DFT results

Pnma CaTiO3(010) on Pnma CaMnO3(010)
functional: r2SCAN+rVV10 with HSE06 band edges
valence band offset ΔE_v (positive if lower in CaMnO3): -0.127 eV
conduction band offset ΔE_c (positive if lower in CaMnO3): 1.89 eV